Crystal & Space group & Case & Theory & Remark & Result \\
\hline
tau-Zr$_2$Ni$_{21}$B$_6$ & - & - & DFT (r2SCAN) & - & formation energy -0.36 eV per atom \\
film of SrGa$_4$(112) on InAs(100) & - & - & r2SCAN+rVV10 & - & shortest distance across 2.46 Å; interface dipole -1.44 eV \\
Ca$_2$TiO$_4$ & No. 62 & titanium self-interstitial (Ti$_{i}$) & hybrid DFT (HSE06) & further charges may be stable & transition level above valence band (+4/+3) 2.16 eV; transition level below conduction band (+4/+3) 3.67 eV; transition level above valence band (+3/+2) 3.46 eV; transition level below conduction band (+3/+2) 2.37 eV; transition level above valence band (+2/+1) 4.26 eV; transition level below conduction band (+2/+1) 1.57 eV \\
Y2Au12Si7 & P-3 & - & DFT (r2SCAN) & - & mean Bader basin volume (Y) 15.9 Å³; mean Bader basin volume (Au) 21.5 Å³; mean Bader basin volume (Si) 12.7 Å³ \\